Calculated properties

Q: What does r2SCAN+U give for Ba2F9KNi2 in R3m, #160?
A: The net spin moment is 0.0 Bohr magnetons per atom.

Task: estimate the r2SCAN result for TaFeAs in Pnma.
Answer: net spin moment 0.0 Bohr magnetons per atom

Task: estimate the r2SCAN+rVV10 result for Co5Ga2Mn in I4/mmm, #139.
Answer: net spin moment 1.3 Bohr magnetons per atom

Q: What does r2SCAN give for C2MgSbSc4 in P-6m2, #187?
A: The net spin moment is 0.0 Bohr magnetons per atom.

Task: estimate the r2SCAN+U result for Mn4Fe4F25 in P1.
Answer: net spin moment 0.5 Bohr magnetons per atom

When FePt (L1_0, P4/mmm) is measured, the saturation moment per atom is 1.7 μB (approximate value, magnetometry).
Q: What does HSE06 give for FePt (iron platinum) in Pmma, #51?
A: The net spin moment is 0.0 Bohr magnetons per atom.

Task: estimate the HSEsol result for Ba12BeMn23P24 in I222, #23 (remark: the magnetic order is undecided).
Answer: net spin moment 0.1 Bohr magnetons per atom

Task: estimate the r2SCAN+rVV10 result for AgCs3GaSb3Zn in P-6, #174.
Answer: net spin moment 0.0 Bohr magnetons per atom

Task: estimate the r2SCAN+rVV10 result for C10H10MnN4O10 in P2_1/c, #14.
Answer: net spin moment 0.1 Bohr magnetons per atom

Q: What does r2SCAN give for Ca3InP4Ru in P2_12_12, #18?
A: The net spin moment is 0.0 Bohr magnetons per atom.

Q: What does PBEsol+U give for EuIr2Si2 in I4/mmm, #139?
A: The net spin moment is 1.4 Bohr magnetons per atom.

Q: What does r2SCAN give for AlSb2Ti8 in C2/m, #12?
A: The net spin moment is 0.0 Bohr magnetons per atom.

Task: estimate the OFR2 result for D03 Fe3Ga.
Answer: net spin moment 1.6 Bohr magnetons per atom

Task: estimate the r2SCAN result for Li2LuYFe2H12 in F-43m.
Answer: net spin moment 0.0 Bohr magnetons per atom

Task: estimate the r2SCAN+U result for Sr6YCr(BO3)6 in R-3.
Answer: net spin moment 0.1 Bohr magnetons per atom

Q: What does r2SCAN give for V9S8 in P1?
A: The net spin moment is 0.0 Bohr magnetons per atom.

Task: estimate the optB88-vdW+U result for MnTe (manganese telluride) in Cmc2_1, #36 (ε_[100] = +1.6%, uniaxial).
Answer: net spin moment 0.0 Bohr magnetons per atom

Q: What does r2SCAN give for Be2Ru in P6_3/mmc, #194 (remark: the magnetic order is undecided)?
A: The net spin moment is 0.1 Bohr magnetons per atom.

Q: What does r2SCAN+rVV10 give for CrNp3Rb3Se8 in R-3m, #166?
A: The net spin moment is 0.9 Bohr magnetons per atom.

Q: What does r2SCAN give for CoCrErSi2 in Cmme, #67 (remark: 4f moments left out; the magnetic order is undecided)?
A: The net spin moment is 0.1 Bohr magnetons per atom.

Task: estimate the r2SCAN result for LaNi4Pd in Cmmm.
Answer: net spin moment 0.3 Bohr magnetons per atom

Task: estimate the r2SCAN result for Al2O8Si2Sn in P-3, #147.
Answer: net spin moment 0.0 Bohr magnetons per atom

Q: What does r2SCAN+rVV10 give for Ba3KS6U in R-3c, #167?
A: The net spin moment is 0.0 Bohr magnetons per atom.

Q: What does r2SCAN+rVV10 give for Ge2O6Te in P-31m, #162?
A: The net spin moment is 0.0 Bohr magnetons per atom.